Calculated properties

We ran r²SCAN on Ca3TeO6 (calcium orthotellurate) (space group P2_1/c) and found that its E_above_hull is 0.0 meV/atom, its cohesive energy of the solid is 5.17 eV atom⁻¹, its density ρ is 4.40 g/cm3 and its formation enthalpy with spin-orbit coupling is -2.611 eV atom⁻¹.
When ZnPtVTi (space group F-43m) is calculated with r²SCAN, the magnitude of the Ti spin magnetic moment with spin-orbit coupling is 0.27 Bohr magnetons, the magnitude of the V spin magnetic moment with spin-orbit coupling is 2.28 Bohr magnetons and the net spin magnetic moment including spin–orbit interaction is 3.00 μB per formula unit.
We ran HISS+SOC on AlYOSe2 (space group P4/nmm) and found that its calculated minimum vertical band gap is 2.449 eV and its hole effective mass mh* harmonically averaged over directions is 0.456 mₑ.
We ran r²SCAN+rVV10 on AuCl3 (gold(III) chloride) (space group P2_1/c) and found that its strong-absorption onset (α = 10 μm⁻¹) is 1.869 eV, its optical reflectance for 589 nm light is 29.19 %, its index of refraction at 589 nm is 2.924, its extinction coefficient k at 589 nm is 1.059, its index of refraction at 193 nm is 1.780 and its extinction coefficient k at 193 nm is 0.509.
We ran GGA-PBEsol on CdAuAgMgCa (space group C222_1) and found that its density of electronic states g(E) within roughly 0.2 eV on either side of the Fermi level is 0.492 states/eV per atom.
When aluminum on the carbon site (Al_C) in 21R-silicon carbide (space group R3m) (site 3a at 0 0 0.27) is calculated with HSE06 (remark: further charges may be stable), the transition level (+3/+1) above Ev is 0.76 eV, the transition level (+3/+1) below Ec is 1.98 eV, the donor level (+1/0) above Ev is 1.40 eV, the donor level (+1/0) below Ec is 1.34 eV, the acceptor level (0/-1) above Ev is 2.26 eV and the acceptor level (0/-1) below Ec is 0.48 eV. In experiments on SiC (6H, P63mc), the defect level above the valence band is 0.257 eV (for Al, acceptor, optical ionisation energy). In experiments on SiC (phase not stated), the defect level above the valence band is 260 meV (for Al, acceptor).
We ran r²SCAN on Ti4AuZnN2 (space group P-6m2) and found that its D(EF) with spin-orbit interaction is 0.37 per eV per atom.
When Ca2SnO4 (calcium orthostannate) (space group Pbam) is calculated with DD-r²SCANH with spin-orbit coupling, the Eg^dir − Eg (DD-r2SCANH) is 0.12 eV.
We ran r²SCAN on Al5PtLa (space group P4/mmm) and found that its average La Bader charge is 0.92 e, its average Pt Bader charge is -4.48 e and its average Al Bader charge is 0.71 e.
We ran r²SCAN+rVV10 shifted to the HSE06 gap on La3AgGeTe7 (space group P63) and found that its calculated offset of the absorption onset above the band gap is 0.53 eV, its photon energy at which the direct absorption coefficient reaches 10 μm⁻¹ is 1.95 eV, its direct absorption coefficient at 589 nm is 15 per μm and its η_max of an ideal 0.5 μm thick solar cell (direct transitions only) is 19.0 %.
We ran revTPSS on Mg2GeO4 (magnesium orthogermanate) (space group Fd-3m) and found that its formation energy is -2.41 eV atom⁻¹.
We ran r²SCAN on PtNi3 (space group C2/m) and found that its elastic tensor component C46 is 29.7 GPa.